[r²SCAN] AgAlSe4Zn2(102) surface (I-42m): surface energy = 0.43 J/m²
[r2SCAN+U and HSE06] TbNi(SO4)(OH)3 (Pnma): strongest infrared line = 1094 cm-1, strongest infrared line's intensity = 1001 km/mol, total infrared intensity = 8652 km/mol, highest polar longitudinal frequency = 3643 cm-1